Computed values

[r2SCAN+rVV10] InGa3Sb4 [P-43m, no. 215]: magnetic moment = 0.00 μB/formula unit
[r2SCAN+rVV10] Na2Pb2Se3 [C2/c, no. 15]: total magnetic moment per formula unit = 0.00 μB
[hybrid DFT (HSE06)] Pt2FeCo [Imm2, no. 44]: net magnetic moment = 6.31 μB per formula unit
[WC] Ba2CrNbO6 [Fm-3m, no. 225] (remark: not the ground state): net magnetic moment = 3.0 μB per formula unit
[DFT (r2SCAN)] Zr3Co2Au3 [P-62m, no. 189]: net magnetisation = 0.00 μB per formula unit
[DFT (r2SCAN)] Co4Ga4Ge [R-3m, no. 166]: magnetic moment = 0.00 μB per formula unit
[DFT (r2SCAN)] LuGa2 [Imma]: total magnetic moment = 0.00 μB/formula unit
[rev-vdW-DF2] Sb8Te3 [R-3m, no. 166]: magnetic moment = 0.00 μB/formula unit
[DFT (r2SCAN)] Fe2Rh [Cmmm, no. 65]: net magnetic moment per f.u. = 7.00 μB
[hybrid DFT (HSE06)] RbBiF6 [P312, no. 149]: total magnetic moment = 0.00 μB per formula unit
[PBE+U] Eu3Fe6Ga2 [Im-3m, no. 229] (remark: another spin order may be lower): magnetic moment = 8.70 μB per formula unit
[r2SCAN+U] LiMnNp2O8 [Cmmm, no. 65]: magnetic moment per formula unit = 0.00 μB